Within DFT-HSE06, ilmenite-type ZnTiO3 (R-3) is found to have a unit cell volume (hexagonal axes, Z = 6) of 309.3 Å³ and a volume per atom of 10.31 Å³. Within DFT-r2SCAN, Rb2KAsCl5F (I4mm, No. 107) is found to have a unit cell volume (20 atoms) of 587.0 Å³. Within PET-MAD-S 1.6 (machine-learned potential), Li2KInF6 (Fm-3m, No. 225) is found to have a unit cell volume of 721.4 Å³ and a number of formula units Z of 4. SnZn4SSe4 (C2/m, No. 12) was studied in DFT-PBEsol, where its unit cell volume (Z = 2) equals 387.8 Å³.